According to DFT-r2SCAN, Sn3MgSr2 [No. 8] has a mean bond length between the Sn site and its 4 nearest neighbours of 3.071 Å.